compound  symmetry  method  result
zinc-blende GaN  F-43m  optB88-vdW  unit cell volume 95.09 Å³; number of atoms in the cell 8
Mg2ErNa  #225  PBEsol  unit cell volume (Z = 4) 421.8 Å³
ScCdAgSe3  #8  PBEsol  unit cell volume (Z = 2) 325.7 Å³
In9Cu11  #10  r²SCAN  unit cell volume 332.4 Å³; number of atoms in the cell 20
Ir2Ru5Si2Ge2  #156  PBEsol  unit cell volume 158.7 Å³; number of formula units Z 1
Sn3Ag2Ba  #191  HSE06  unit cell volume (Z = 1) 162.4 Å³; volume per atom 27.07 Å³
Ga3ScO6  #146  PBEsol  unit cell volume (hexagonal axes, Z = 3) 305.9 Å³
AlGa4TlP6  #156  HISS  unit cell volume 252.5 Å³; number of formula units Z 1
VYS4  #88  HSE06  unit cell volume (Z = 4) 517.3 Å³
HfAl2SnO6  #123  PBE  unit cell volume 103.1 Å³; number of atoms in the cell 10
Ir4MnNb5  #123  HSE06  unit cell volume (10 atoms) 154.1 Å³
WTi2ZrC4  #12  PBEsol  unit cell volume (16 atoms) 169.6 Å³; volume per atom 10.60 Å³
SnCuF8  #12  optB86b-vdW  unit cell volume 256.0 Å³; number of formula units Z 2; volume per atom 12.80 Å³
LiNa12K2  #136  r²SCAN  unit cell volume (Z = 2) 1229 Å³
SnNb2Ti  #131  HSEsol  unit cell volume (Z = 2) 142.2 Å³
Cu2SiSe2S  #36  HSE06  unit cell volume (Z = 4) 476.9 Å³